Simulation summary

With LAK, we obtain for CuPt-ordered Ga₀.₅Al₀.₅As a unit-cell volume (hexagonal axes) of 292.2 Å³, a number of atoms in the cell of 12 and a volume per atom of 24.35 Å³.

With DFT (LDA), we obtain for cubic Laves phase LaAl2 (Fd-3m) a cell volume (24 atoms) of 513.8 Å³ and a volume per atom of 21.41 Å³.

With OFR2, we obtain for Sr₃SiO (Imma) a unit-cell volume (Z = 4) of 503.6 Å³ and a volume per atom of 25.18 Å³.

Calculations on In₃PAsSb (C222₁) with DFT-HSE06 yield a volume of the conventional unit cell (24 atoms) of 707.7 Å³.

With rev-vdW-DF2, we obtain for CrO₂ (R3m) a volume of the conventional unit cell (hexagonal axes, 9 atoms) of 86.38 Å³.

With r2SCAN+rVV10, we obtain for CdSnSeTe (P63mc) a unit cell volume of 265.3 Å³ and a number of atoms in the cell of 8.

With PET-OMat-S (machine-learned potential), we obtain for Sn₄Ge₂PbSi (Cm) a cell volume V (Z = 2) of 511.8 Å³.

With BLYP, we obtain for Sr₂PbSnO (P4/mmm) a volume of the unit cell (Z = 1) of 143.3 Å³.